formula	space group	case	theory	remark	result
triclinic (NH4)2(N2H6)(SO4)2	P-1	-	r2SCAN+rVV10	-	formation energy -0.89 eV per atom
tetragonal intermetallic Sc2NiAl8	P4/mmm	-	r2SCAN	-	formation energy -0.50 eV per atom
orthorhombic indium gallium nitride (InGa2N3)	Cmc21	Si substitutional on Ga, reservoirs: phases into which the host would decompose	r2SCAN with HSE06 band edges	further charges may be stable	formation energy with Fermi level in mid gap -0.73 eV
L12 Pt3In	Pm-3m	-	r2SCAN	-	bulk modulus 220 GPa
monoclinic SbS2	C2/m	electrons as charge carriers	r2SCAN + SOC	-	Seebeck coefficient at 900 K (doping 1e+18 per cm³) -642 μV/K; Seebeck coefficient at 900 K (doping 1e+19 per cm³) -448 μV/K; Seebeck coefficient at 900 K (doping 1e+20 per cm³) -252 μV/K; Seebeck coefficient at 900 K (doping 1e+21 per cm³) -93 μV/K
As2Se2S	C2/m	-	HSE06 + SOC	-	undoped Seebeck coefficient (best conducting, 600 K) -786 μV/K; undoped Seebeck coefficient (best conducting, 900 K) -533 μV/K; undoped Seebeck coefficient (second, 600 K) -299 μV/K; undoped Seebeck coefficient (second, 900 K) -213 μV/K
Pr4Si3S12	R3c	-	r2SCAN	-	hole mass (in the ab plane) 3.0 m_e; hole mass (along c) 2.3 m_e
rhombohedral HgGeF6	R-3	-	r2SCAN	-	formation energy -2.28 eV per atom
monoclinic Cu3Mn(PO4)4	Pm	-	r2SCAN+U	-	nearest neighbours (P–O) 1.52 Å; nearest neighbours (Cu–O) 1.80 Å; nearest neighbours (Mn–O) 1.87 Å
SrAgBiSe3	P21/m	Sn substituting for Bi, 1 in 4	mBEEF	-	net spin moment of the cell 0.993 μB; largest spin moment on one atom 0.225 μB
triclinic C12H12N2Te2	P-1	uniaxial strain ∥ [001]: +3%	HSE06+D3(BJ)	-	computed smallest direct gap 2.131 eV; hole mass (harmonic mean over directions) 1.388 m_e
trigonal sodium tin bromide (Na2SnBr6)	P-31m	-	r2SCAN+rVV10 shifted to the HSE06 gap	-	refractive index at long wavelengths 1.85; electronic permittivity 3.42; refractive index at 589 nm 1.91; birefringence at long wavelengths 0.010; birefringence at 589 nm 0.008; Abbe number 16